Task: estimate the optPBE-vdW result for MgHfCu₄ (space group F-43m).
Answer: unit cell volume (Z = 4) 352.3 Å³

Q: What does r2SCAN meta-GGA give for B2 LuAu (space group Pm-3m)?
A: The unit cell volume (2 atoms) is 43.00 Å³.

Q: What does DFT (PBEsol) give for La₂PdCuSb₂O₂ (space group P-4m2)?
A: The unit cell volume (8 atoms) is 156.9 Å³.

Task: estimate the HISS result for Zr₃Pd₄As₄ (space group I-42m).
Answer: unit cell volume 438.0 Å³ and number of formula units Z 2

Q: What does DFT (PBEsol) give for gamma-TiAl (space group P4/mmm)?
A: The unit cell volume is 31.55 Å³ and the number of formula units Z is 1.

Q: What does DFT (PBE) give for TlTaO₃ (space group R-3)?
A: The unit cell volume (hexagonal axes, 30 atoms) is 624.3 Å³ and the volume per atom is 20.81 Å³.

Task: estimate the r2SCAN meta-GGA result for Ag2CdGeTe4 (space group I-4).
Answer: unit cell volume (16 atoms) 516.8 Å³

Task: estimate the r2SCAN meta-GGA result for Cd₅OSe₄ (space group I-4m2).
Answer: unit cell volume 511.5 Å³, number of atoms in the cell 20 and volume per atom 25.57 Å³

Task: estimate the SevenNet-0 (machine-learned potential) result for CdAl₄Sb₄S (space group R3m).
Answer: unit cell volume (hexagonal axes, 30 atoms) 883.1 Å³

Task: estimate the HSE06 hybrid DFT result for Mg₄Ge₃Se₅Te₂ (space group R3m).
Answer: unit cell volume (hexagonal axes, Z = 3) 951.8 Å³

Task: estimate the r2SCAN meta-GGA result for Ba₈NiPt₃ (space group R-3m).
Answer: unit cell volume (hexagonal axes, Z = 3) 1636 Å³

Q: What does PET-MAD-S 1.6 (machine-learned potential) give for Se (space group C2/m)?
A: The unit cell volume is 139.9 Å³ and the number of atoms in the cell is 6.

Task: estimate the r2SCAN meta-GGA result for Nb₃AsTe₃ (space group P6₃/m).
Answer: unit cell volume 341.6 Å³ and number of atoms in the cell 14

Q: What does r2SCAN meta-GGA give for Y₅Si₄ (space group Cmce)?
A: The unit cell volume is 855.7 Å³ and the number of atoms in the cell is 36.

Q: What does r²SCAN+rVV10 give for NbFeSb half-Heusler?
A: The unit cell volume (Z = 4) is 206.6 Å³.

Task: estimate the rev-vdW-DF2 result for HgCdTe₂ (space group Ima2).
Answer: unit cell volume 1169 Å³ and number of formula units Z 8